At the r²SCAN, of the electrons alone, at long wavelengths level, Ag2InAlTe4 (I-4, tetragonal) shows a birefringence δ of 0.002 and a refractive index of 2.920. As measured, SeO2 (P42/mbc) has a size of the birefringence of 0.03 (at 589 nm) and a refractive index of 1.76 (at 589 nm). At the r²SCAN, of the electrons alone, at long wavelengths level, β-SeO2 (Pmc21, orthorhombic) shows a birefringence δ of 0.316 and a refractive index of 1.996. According to r²SCAN, of the electrons alone, at long wavelengths, rucklidgeite (PbBi2Te4) (R-3m, rhombohedral) has a birefringence δ of 0.657 and a refractive index of 4.990. According to r²SCAN, of the electrons alone, at long wavelengths, ScTe2O5Cl (P-1) has a birefringence δ of 0.195 and a refractive index of 2.037.